Simulation summary

Y2TiInN (P4/mmm) was studied in r2SCAN, where its density of electronic states at εF equals 0.36 per eV per atom.
Within r2SCAN, Sb1 Ti3 (I4/mcm, No. 140) is found to have a density of electronic states at εF of 0.72 per eV per atom.
Within r2SCAN, YAgAl (C2/m) is found to have a density of electronic states at εF of 0.50 per eV per atom.
Br3 Hg1 I1 (C2/m, No. 12) was studied in r²SCAN+rVV10, where its density of electronic states at εF equals 0.11 per eV per atom.
Within r2SCAN, Y2RuB10 (Pbam) is found to have a density of electronic states at εF of 0.094 per eV per atom.
CoRuIr4 (Cmc21) was studied in r2SCAN, where its density of electronic states at εF equals 0.86 per eV per atom.
Mn1 Sc2 Si1 (Amm2, No. 38) was studied in r2SCAN, where its density of electronic states at εF equals 0.61 per eV per atom.
Au1 Pd2 Zr1 (I4/mmm, No. 139) was studied in r2SCAN, where its density of electronic states at εF equals 0.33 per eV per atom.
Within r²SCAN+rVV10, La2 Pu1 Sr3 Te6 (C2/m, No. 12) is found to have a density of electronic states at εF of 0.47 per eV per atom.
Au1 Ba2 Ga4 Pt3 (P4̄m2, No. 115) was studied in r2SCAN, where its density of electronic states at εF equals 0.53 per eV per atom.
La2CoRuSi2 (P-4m2) was studied in r2SCAN, where its density of electronic states at εF equals 0.37 per eV per atom.
Within r2SCAN, Ca1 Ge1 Pt1 Si1 (Cmcm, No. 63) is found to have a density of electronic states at εF of 0.35 per eV per atom.
Within r2SCAN, B4 Cr1 Fe2 (Immm, No. 71) is found to have a density of electronic states at εF of 0.29 per eV per atom.
Within r2SCAN, TiNbMnFe (P4mm) is found to have a density of electronic states at εF of 0.31 per eV per atom.
La2Mg4CoRh (Amm2) was studied in r2SCAN, where its density of electronic states at εF equals 0.59 per eV per atom.
Ac2 Ir1 Te1 (R3̄m, No. 166) was studied in r²SCAN+rVV10, where its density of electronic states at εF equals 0.58 per eV per atom.
Within r2SCAN, Ag3 F2 O2 (C2/m, No. 12) is found to have a density of electronic states at εF of 0.19 per eV per atom.
Within r2SCAN, Ag3 Au1 Sr2 (Fmmm, No. 69) is found to have a density of electronic states at εF of 0.34 per eV per atom.
Within r2SCAN, B2 Ru5 W1 Y2 (P4/mbm, No. 127) is found to have a density of electronic states at εF of 0.52 per eV per atom.
Bi1 Sn3 Te6 (P2₁/m, No. 11) was studied in r²SCAN+rVV10, where its density of electronic states at εF equals 0.24 per eV per atom.
Within r2SCAN, Ir1 Ru1 Y1 Zr1 (P4mm, No. 99) is found to have a density of electronic states at εF of 0.27 per eV per atom.
Within r2SCAN, Cu12 Sc1 (I4/mmm, No. 139) is found to have a density of electronic states at εF of 0.39 per eV per atom.
La2PtZn3Al4 (P-4m2) was studied in r2SCAN, where its density of electronic states at εF equals 0.40 per eV per atom.
Ag1 Cu3 Sn4 Sr2 (P4̄m2, No. 115) was studied in r2SCAN, where its density of electronic states at εF equals 0.38 per eV per atom.
Within r2SCAN, La3Au8Ga3 (C2/m) is found to have a density of electronic states at εF of 0.46 per eV per atom.
Within r2SCAN, Ag1 Pt5 Zn4 (P4/mmm, No. 123) is found to have a density of electronic states at εF of 0.25 per eV per atom.
In1 Ir5 Ti4 (P4/mmm, No. 123) was studied in r2SCAN, where its density of electronic states at εF equals 1.01 per eV per atom.
Within r2SCAN, WRh4Zn3 (P4/mmm) is found to have a density of electronic states at εF of 0.28 per eV per atom.
Sc2Ni (Pnma) was studied in r2SCAN, where its density of electronic states at εF equals 1.05 per eV per atom.
Ge4 Ir1 La2 Pd1 (Amm2, No. 38) was studied in r2SCAN, where its density of electronic states at εF equals 0.48 per eV per atom.
Mg3 Mn1 N8 Ta3 (R3̄m, No. 166) was studied in r2SCAN, where its density of electronic states at εF equals 0.16 per eV per atom.
Bi1 P1 Te2 Y4 (P2/m, No. 10) was studied in r²SCAN+rVV10, where its density of electronic states at εF equals 0.41 per eV per atom.